DFT results

[PET-OMAD-S (machine-learned potential)] cubic Laves phase yttrium dialuminide: unit cell volume (24 atoms) = 474.5 Å³